| Crystal | Symmetry | System | Method | Remark | Result |
|---|---|---|---|---|---|
| Ni4CdP3 (nickel cadmium phosphide) | Imm2, no. 44 | - | r²SCAN | - | electronic DOS at the Fermi energy 0.41 per eV per atom |
| CdGa4Sb4Se | Pmn2_1, no. 31 | - | r2SCAN+rVV10 | - | ρ_calc 5.60 g/cm³; energy relative to competing phases 7 meV/atom; E_coh 3.04 eV atom⁻¹ |
| Mg-Ag-Al compound MgAg3Al3 | R-3, no. 148 | - | r²SCAN | - | free-carrier plasma energy without interband screening 5.51 eV; minimum unscreened plasma energy over polarizations 5.30 eV; lowest volume plasmon energy Ep 11.48 eV; percentage of solar radiation absorbed by an opaque slab 39 %; luminous transmittance of a 10 nm thick film 22 %; width of the photon-energy range with hyperbolic dispersion 0.00 eV |
| Sm2NiSnO6 | P21/c | - | r2SCAN+U | 4f levels left out | formation energy relative to the convex hull 21 meV/atom; ρ_calc 7.74 g/cm³; total magnetic moment without the 4f contribution 0.00 μB per formula unit; formation energy E_f calculated with spin–orbit coupling (SOC) -2.779 eV atom⁻¹ |
| Cs2Ni(NO3)4 | P-1, no. 2 | (001) face, outermost layer O, subsurface O and CsN, from the bulk band edges | HSE | - | surface ionisation energy 7.37 eV |
| InGaAl2O6 (indium gallium aluminum oxide) | C2/c, no. 15 | - | r²SCAN | - | max. polar LO freq. 915 cm-1 |
| V5Pt | C2/m | (11-2) surface | r²SCAN | - | surface energy 2.80 J/m2 |
| La-Cu-Ga-Al compound LaCu2GaAl | I-4m2, no. 119 | - | r²SCAN | - | atomic volume 18.4 Å³/atom |
| Ba2Ag5Al4Ge (barium silver aluminum germanide) | Amm2, no. 38 | - | r²SCAN | - | ωp 2.83 eV; root-mean-square Fermi velocity 4.93 ×10⁵ m/s; ρ0λ product 32.5 ×10⁻¹⁶ Ω m²; minimum plasma frequency 2.37 eV; maximum plasma frequency 3.31 eV; ρλ along the most favorable axis 24.8 ×10⁻¹⁶ Ω m² |
| tetragonal perovskite BaTiO3 | - | nickel substituting for barium | r2SCAN with HSE06 band edges | further charges may be stable; By its imaginary polar vibration the perfect crystal would distort at 0 K, and these numbers are for the undistorted form | charge-state transition level (+2/+1) referenced to the VBM 0.46 eV; charge-state transition level (+2/+1) under the CBM 2.85 eV; charge-state transition level (+1/0) referenced to the VBM 1.55 eV; charge-state transition level (+1/0) under the CBM 1.76 eV; charge-state transition level (0/-1) referenced to the VBM 2.92 eV; charge-state transition level (0/-1) under the CBM 0.39 eV |
| HfNb3Mo2N6 | P3m1 | W substituting for Mo (site 2 of 2), 1 in 8 | GGA-PBEsol | - | D(E) averaged from about 0.4 eV below to about 0.4 eV above EF 0.394 states/eV per atom |
| YPd2Si2 (yttrium palladium silicide) | I4/mmm, no. 139 | - | r²SCAN | - | resistivity at 300 K with current parallel to a 21 uOhm cm; c-axis resistivity at 300 K 8.7 uOhm cm |